DFT results

| Crystal | Symmetry | Method | Plasma frequency [eV] | Square root of the mean-square Fermi velocity [×10⁵ m/s] | Bulk resistivity × electron mean free path [×10⁻¹⁶ Ω m²] | Minimum plasma frequency [eV] | Largest intraband plasma frequency [eV] | ρλ product along the best axis [×10⁻¹⁶ Ω m²] |
|---|---|---|---|---|---|---|---|---|
| rhombohedral Ag₄Ge₂Te₅ | R3̄m | r2SCAN+rVV10 | 2.55 | 3.90 | 32.3 | 1.38 | 2.96 | 24.5 |